Calculated properties

SrPd4Bi2, (001)-oriented film, ≈11-Å-thick layer with the outermost Bi substituted by As, indices in the ordered crystal's lattice basis by HSE03 -> work function Φ 3.83 eV
(0001)-oriented Ni3Pd2 surface in R-3m, No. 166, terminated by Pd over Ni by r²SCAN -> work function Φ 4.78 eV
(010)-oriented NbWPd2Si2 surface in P21/m, No. 11, 3.7 Å thick layer by GGA-PBEsol -> work function Φ 4.71 eV
(100)-oriented YTe2 surface in P4/nmm, No. 129, 11.0 Å thick layer by HSE12s -> work function Φ 5.68 eV